DFT-r2SCAN run on Fe3Sn [Pm-3m] finished: ε″ (interband, 3 eV) = 9.7, ε″ (interband, 5 eV) = 6.4
DFT-r2SCAN run on Y3MgIr2PtZn2 [Amm2] finished: ε″ (interband, 3 eV) = 15, ε″ (interband, 5 eV) = 6.8